- V$_{6}$AsP in Pm-3, double counting: fixed, bands: pbesol, kelvin: 600: PBEsol+DMFT at 600 K with a fixed double counting, paramagnetic DMFT gap in the paramagnetic phase 0.0 eV, DMFT mass renormalization 1.20, γ$_{DMFT}$ per f.u. 11.2 mJ/(mol K²), largest long-time local moment (z component, paramagnetic DMFT) 0.10 μ_B, maximum DMFT instantaneous local moment √⟨m_z²⟩ 1.84 μ_B